orthorhombic WNbS<sub>2</sub>Se<sub>2</sub> [Pmm2, #25]
functional: GFN1-xTB (tight binding)
conventional cell volume (12 atoms): 207.4 Å³

orthorhombic AgScBaTe<sub>3</sub> [Cmcm, #63]
functional: SG4
unit cell volume (Z = 4): 696.2 Å³
volume per atom: 29.01 Å³